Simulation summary

[PBEsol] hexagonal Na3Si5B3O16 (P63): volume of the conventional unit cell (Z = 2) = 598.3 Å³
[PET-OMAD-S (machine-learned potential)] rhombohedral diindium trioxide (R-3): volume of the conventional unit cell (hexagonal axes, Z = 6) = 406.6 Å³
[r²SCAN+rVV10] Ba2CuHfPO3 (P4/nmm): volume of the conventional unit cell (Z = 2) = 270.7 Å³, volume per atom = 16.92 Å³
[MACE-MPA-0 (machine-learned potential)] monoclinic MgCuO2 (Cm): volume of the conventional unit cell = 191.9 Å³, number of formula units Z = 4, volume per atom = 12.00 Å³